Simulation summary

Compound	Symmetry	Method	Result
CsRb3Pb4Br12	Im-3m	HSE06	conventional cell volume 1682 Å³; number of formula units Z 2
HfNiSi	P4/nmm	N12	conventional cell volume 86.94 Å³; number of atoms in the cell 6
CuMn2GaO6	C2/c	r2SCAN+U	conventional cell volume 447.2 Å³; number of formula units Z 4; volume per atom 11.18 Å³
Ti2SbBi	R-3m	PBEsol	conventional cell volume (hexagonal axes, 12 atoms) 263.8 Å³